DFT results

crystal & symmetry & functional & remark & Pugh ratio (K/G) & longitudinal wave speed cL [km s⁻¹] & shear sound velocity [km s⁻¹] & mean sound velocity vm [km s⁻¹] & ΘD [K] & amorphous limit of the lattice thermal conductivity [W/m·K] \\
\hline
LiSrRhF6 & P312 & DFT (r2SCAN) & - & 2.65 & 4.75 & 2.38 & 2.67 & 331 & 0.92 \\
La3Mg2Ga9 & Immm & DFT (r2SCAN) & metallic, and in good metals electrons carry most of the heat & 1.53 & 4.51 & 2.67 & 2.95 & 319 & 0.72 \\
CrTeI & Pmmn & r2SCAN+rVV10 & metallic, and in good metals electrons carry most of the heat & 1.40 & 2.94 & 1.78 & 1.97 & 188 & 0.37 \\
Pd6Cu3Ag2 & R-3m & DFT (r2SCAN) & metallic, and in good metals electrons carry most of the heat & 2.93 & 4.64 & 2.25 & 2.52 & 308 & 0.86 \\